NbVN2 (P3m1)
functional: DFT-PBE
unit cell volume (Z = 1): 47.84 Å³

zirconium platinum sulfide (ZrPtS₄) (Cm)
functional: optB86b-vdW
unit cell volume: 238.3 Å³
number of formula units Z: 2
volume per atom: 19.86 Å³

Tb2Pt3Ge5 (Cmc21)
functional: r2SCAN+rVV10
unit cell volume (Z = 4): 723.2 Å³

CTGS (CTGS)
functional: AM05
unit cell volume: 284.3 Å³
number of atoms in the cell: 23

MgTl₂SiTe₃Se (Cm)
functional: DFT-HSE06
unit cell volume (16 atoms): 503.4 Å³

IrSF (P3m1)
functional: vdW-DF-C09
unit cell volume: 44.17 Å³
number of formula units Z: 1

scandium yttrium indium nitride (Sc₂YInN₄) (Pmm2)
functional: PET-OMat-S+D3(BJ) (machine-learned potential)
unit cell volume (Z = 1): 99.28 Å³
volume per atom: 12.41 Å³

BaZnAsF (P4/nmm)
functional: r2SCANh
unit cell volume (Z = 2): 171.2 Å³
volume per atom: 21.40 Å³

CaF2 (Pnma)
functional: PET-MAD-S 1.6+D3(BJ) (machine-learned potential)
unit cell volume (Z = 4): 145.8 Å³

mercuric sulfate (Pmn2₁)
functional: SevenNet-l3i5 (machine-learned potential)
unit cell volume: 164.3 Å³
number of atoms in the cell: 12

intermetallic Pt₉Ag₂Au₄ (P1̄)
functional: EAM (force field)
unit cell volume (Z = 1): 234.3 Å³

intermetallic Zr₃Mn₂Pd (P4/mmm)
functional: DFT-r2SCAN
unit cell volume: 112.8 Å³
number of atoms in the cell: 6
volume per atom: 18.80 Å³

zirconium germanate (P4/nbm)
functional: DFT-HSE06
unit cell volume (12 atoms): 122.9 Å³

Ag₂HgSiS₃Se (Cm)
functional: DFT-PBEsol
unit cell volume (16 atoms): 358.5 Å³
volume per atom: 22.41 Å³

Cs₅IO₆ (C2/m)
functional: DFT-r2SCAN
unit cell volume: 549.8 Å³
number of formula units Z: 2

YRuZn4 (F-43m)
functional: OFR2
unit cell volume: 363.3 Å³
number of atoms in the cell: 24

gamma-Ge3N4 (Fd-3m)
functional: DFT-PBE
unit cell volume (56 atoms): 574.3 Å³

beryllium gold vanadium oxide (BeAuVO₄) (I4̄)
functional: r2SCAN-L
unit cell volume: 183.8 Å³
number of formula units Z: 2
volume per atom: 13.13 Å³

intermetallic IrPtAg₂Cu₆ (Pm)
functional: DFT-r2SCAN
unit cell volume: 134.5 Å³
number of formula units Z: 1

tin lead silicide (Sn₂PbSi₅) (Pm)
functional: SevenNet-0 (machine-learned potential)
unit cell volume: 212.6 Å³
number of formula units Z: 1
volume per atom: 26.58 Å³

strontium gallium nitride (Sr₂GaN) (Cmcm)
functional: DFT-HSE06
unit cell volume (Z = 4): 396.6 Å³

AlSb (F-43m)
functional: PET-OMAD-S (machine-learned potential)
unit cell volume (8 atoms): 233.2 Å³

Sn₃Pb₃SeS₂Te₃ (Cm)
functional: rVV10
unit cell volume: 745.8 Å³
number of atoms in the cell: 24

CuGa₃Sb₂Te₂ (P4̄m2)
functional: DFT-r2SCAN
unit cell volume (Z = 1): 224.9 Å³